Calculated properties

compound  space group  experiment  method  bulk modulus [GPa]
LaScGe  Pnma, no. 62  -  r²SCAN  65
SnIrS3  P21/m  -  r2SCAN+rVV10  50
CaYO(BO3)  Pnma, no. 62  -  r²SCAN  102
Y3Ag3HfTe8  R-3m  -  r2SCAN+rVV10  48
Y2Pd3AgGe4  P-4m2, no. 115  -  r²SCAN  117
VMoO5  Cm  -  r2SCAN+U+rVV10  100
YTi6Sn4  R-3m, no. 166  -  r²SCAN  101
CaAg10Al2  C2/m, no. 12  -  r²SCAN  91
Pd2PtAl  I4/mcm  -  r²SCAN  198
Cu2TlGaS4  I-4, no. 82  -  MACE-MPA-0 (machine-learned potential)  62
Sr6Te3Se2S  C2/m  -  r2SCAN+rVV10  42
TiW2Ir9  P4/mmm, no. 123  -  r²SCAN  354
ZrRh6Al5  Cmmm, no. 65  -  r²SCAN  205
KRbMgZn2Se4  Cm, no. 8  -  SevenNet-l3i5 (machine-learned potential)  26
T′-La2CuO4  I4/mmm  La2CuO4 (Cmce): bulk modulus 113 GPa (single crystal, 297 K, from the measured stiffnesses, resonant ultrasound)  r²SCAN  139
MgTa2Pt9  P4/mmm, no. 123  -  r²SCAN  247
Zn4P6N12S  I-43m, no. 217  -  r²SCAN  165
Ti3Pt2Ga4  C2/m, no. 12  -  r²SCAN  147
Sc6S5  C2/m, no. 12  -  r²SCAN  96
In3Al4P4As3  R3m, no. 160  -  MACE-MPA-0 (machine-learned potential)  75
Ga4AlBAs6  P3m1  -  PET-OMat-S (machine-learned potential)  67
Sc2Mg3Ni2  Cmmm, no. 65  -  r²SCAN  59
rutile MgF2  -  bulk modulus 99.1 GPa  OFR2  105
Sr4S3  R-3m, no. 166  -  r2SCAN+rVV10  40
Ca6AgZn5  Cmmm  -  r²SCAN  38
CuGaSnS4  I-4  -  r2SCAN+rVV10  48
Bi16PdGe16Te47  P1, no. 1  -  r2SCAN+rVV10  23
CaMgIn2Al  I-4m2, no. 119  -  MACE-MPA-0 (machine-learned potential)  42
DyNi3Al9  R32, no. 155  -  r²SCAN  114
Fe7Co3Al10  P2/m, no. 10  -  r²SCAN  147
La6Sb3As2Te  C2/m, no. 12  -  r2SCAN+rVV10  63
Mg3Ru2  P4132  -  r²SCAN  116